DFT results

At the r²SCAN+U level, Ti(SO3)2 (space group P21/c) shows a S_vib(50 K) of 14.4 J/(mol K), a S_vib(100 K) of 45.9 J/(mol K), a S_vib(200 K) of 109.8 J/(mol K), a S_vib(298 K) of 164.7 J/(mol K), a S_vib(600 K) of 289.8 J/(mol K) and a S_vib(1000 K) of 396.0 J/(mol K).
At the r²SCAN+U level, monoclinic CsMnF₄·2H₂O (space group C2/c) shows a S_vib(50 K) of 36 J/(mol K), a S_vib(100 K) of 90 J/(mol K), a S_vib(200 K) of 182 J/(mol K), a S_vib(298 K) of 253 J/(mol K), a S_vib(600 K) of 406 J/(mol K) and a S_vib(1000 K) of 532 J/(mol K).
At the r2SCAN level, Na4SnS4 (space group P-421c) shows a S_vib(50 K) of 31.5 J/(mol K), a S_vib(100 K) of 99.9 J/(mol K), a S_vib(200 K) of 216.0 J/(mol K), a S_vib(298 K) of 297.0 J/(mol K), a S_vib(600 K) of 447.3 J/(mol K) and a S_vib(1000 K) of 560.7 J/(mol K).
At the r2SCAN level, Ba3Ho2Cu2PtO10 (space group C2/m) shows a S_vib(50 K) of 40 J/(mol K), a S_vib(100 K) of 131 J/(mol K), a S_vib(200 K) of 306 J/(mol K), a S_vib(298 K) of 445 J/(mol K), a S_vib(600 K) of 727 J/(mol K) and a S_vib(1000 K) of 949 J/(mol K).
At the r²SCAN+rVV10 level, rhombohedral K₄HgP₂ (space group R3̄m) shows a S_vib(50 K) of 52.5 J/(mol K), a S_vib(100 K) of 128.8 J/(mol K), a S_vib(200 K) of 231.7 J/(mol K), a S_vib(298 K) of 297.5 J/(mol K), a S_vib(600 K) of 416.5 J/(mol K) and a S_vib(1000 K) of 505.4 J/(mol K).
At the r2SCAN level, orthorhombic SrGa₂S₄ (strontium thiogallate) (space group Cccm) shows a S_vib(50 K) of 23.1 J/(mol K), a S_vib(100 K) of 70.0 J/(mol K), a S_vib(200 K) of 152.6 J/(mol K), a S_vib(298 K) of 212.8 J/(mol K), a S_vib(600 K) of 328.3 J/(mol K) and a S_vib(1000 K) of 415.8 J/(mol K).
At the r²SCAN+U level, monoclinic Co₂As₂O₇ (cobalt pyroarsenate) (space group Cm) shows a S_vib(50 K) of 19 J/(mol K), a S_vib(100 K) of 63 J/(mol K), a S_vib(200 K) of 151 J/(mol K), a S_vib(298 K) of 224 J/(mol K), a S_vib(600 K) of 384 J/(mol K) and a S_vib(1000 K) of 516 J/(mol K).
According to r2SCAN, orthorhombic Ba₂PdF₆ (space group Cmce) has a S_vib(50 K) of 36.0 J/(mol K), a S_vib(100 K) of 98.1 J/(mol K), a S_vib(200 K) of 205.2 J/(mol K), a S_vib(298 K) of 281.7 J/(mol K), a S_vib(600 K) of 429.3 J/(mol K) and a S_vib(1000 K) of 541.8 J/(mol K).